DFT (r2SCAN) run on TiO2 (Pc) finished: magnetic moment = 0.00 μB/atom